Compound, Symmetry, Method, In 5s orbital occupancy per atom, Mean energy of the filled indium 5s states measured from the Fermi level [eV], In 5p orbital occupancy per atom, Mean energy of the filled indium 5p states measured from the Fermi level [eV]
Ba2TlIn, #38, r2SCAN, 1.5, -5.02, 2.7, -1.33